At the r²SCAN level, tetragonal Ba2SrAu intermetallic [P4/mmm, tetragonal] shows a density of states within about 0.2 eV of the Fermi level of 1.007 states/eV per atom, a mean Fermi velocity of 3.391 10⁵ m/s, a Drude plasma energy (mean over directions) of 2.908 eV, a Drude plasma energy (in the basal plane) of 2.899 eV, a Drude plasma energy (along c) of 2.926 eV and a resistivity times mean free path, ρλ (mean over directions) of 24.60 10⁻¹⁶ Ω m².
According to r²SCAN, Hf2Ge2AsTe [P4mm] has a mean surface energy of the equilibrium shape of 0.71 J/m², a share of the equilibrium shape on its main form of face of 54 %, a flatness of the equilibrium shape of 2.39, an elongation of the equilibrium shape of 1, a sphericity of the equilibrium shape of 0.76 and a formation energy of a 5 nm particle of -0.576 eV per atom.
At the r²SCAN+rVV10 with HSE06 band edges level, the Ni_{Ga} defect in tetragonal AgGa2AsSe2 [I-4m2, tetragonal] (optimal growth conditions for forming the defect) shows a formation energy with Fermi level in mid gap of 1.27 eV.
According to r²SCAN+rVV10, Im-3m Ra(111) on Pmn21 Ag3PS4(010) has a shortest distance across of 3.03 Å and an interface dipole of -2.03 eV.
At the r²SCAN+rVV10 level, Al2BiP [I-42d] shows a hole mass (in the ab plane) of 0.72 m_e and a hole mass (along c) of 0.38 m_e.
At the PBEsol level, rhombohedral Sr3SeO6 [R-3, rhombohedral] shows a static permittivity of 15.2.
According to r²SCAN, triclinic Zr6ZnO (zirconium zinc oxide) [P-1, triclinic] has a states at the Fermi level per eV per atom of its element (Zr 4d) of 0.69, a states at the Fermi level per eV per atom of its element (Zn 3d) of 0.014 and a states at the Fermi level per eV per atom of its element (O 2p) of 0.035.
According to PBEsol, hexagonal TaCu5 intermetallic [P-62m, hexagonal] (uniaxial [0001] strain of +1%) has a volume of 12.6 Å³/atom.
According to Boltzmann equation in r²SCAN+rVV10, with S's mass set to 79, rhombohedral ZnAlAsS [R3m, rhombohedral] (temperature: 300, mass of: S, mass: 79.0) has a mean lattice thermal conductivity at 300 K by the Boltzmann equation in r2SCAN, with one element's mass changed of 15.81 W/(m K), a lattice thermal conductivity in its best direction at 300 K by the Boltzmann equation in r2SCAN, with one element's mass changed of 16.12 W/(m K), a lattice thermal conductivity in its worst direction at 300 K by the Boltzmann equation in r2SCAN, with one element's mass changed of 15.19 W/(m K), a ratio of the best direction's lattice thermal conductivity to the worst's at 300 K by the Boltzmann equation in r2SCAN, with one element's mass changed of 1.06, a mean lattice thermal conductivity with one isotope of each element at 300 K by the Boltzmann equation in r2SCAN, with one element's mass changed of 16.08 W/(m K) and a mean width of the phonons, as a share of their frequency, at 300 K by the Boltzmann equation in r2SCAN, with one element's mass changed of 0.97 %.
According to r²SCAN+rVV10, monoclinic BSF [P21/m, monoclinic] has an elastic constant (C46) of -0.2 GPa.
According to r²SCAN+D4, trigonal Ti3Se2S4 [P3m1, trigonal] (remark: only rough, in a semimetal) has a ratio of the second-greatest to the greatest of the three principal plasma energies of 1.
At the PBEsol level, K2MgSnSe2S2 [P-421m] shows an energy of formation of -1.01 eV/atom.
According to r²SCAN with HSE06 band edges, the Dy_{Ba} defect in cubic BaZn3Sn4O12 (barium zinc tin oxide) [Im-3, cubic] (optimal growth conditions for forming the defect) has a formation energy with Fermi level at valence band top (charge +1) of -2.73 eV and a formation energy with Fermi level at valence band top (charge 0) of 0.22 eV.
At the r²SCAN level, monoclinic K2BeO2 (potassium beryllium oxide) [P21/c, monoclinic] shows an elastic constant (C11) of 73.0 GPa, an elastic constant (C12) of 38.1 GPa, an elastic constant (C13) of 24.0 GPa, an elastic constant (C22) of 50.3 GPa, an elastic constant (C23) of 31.7 GPa and an elastic constant (C33) of 58.4 GPa.
According to r²SCAN, tetragonal SrAu4GaAl8 intermetallic [P4mm, tetragonal] has a resistivity times mean free path along worst axis of 38.1 ×10⁻¹⁶ Ω m².
At the r²SCAN+rVV10 shifted to the HSE06 gap level, Ga4Te3 [Pnnm] shows a refractive index at long wavelengths of 4.08, an electronic permittivity of 16.7, a refractive index at 589 nm of 4.98, a birefringence at long wavelengths of 0.127, a birefringence at 589 nm of 0.516 and an onset of direct absorption at 1 per μm of 0.68 eV.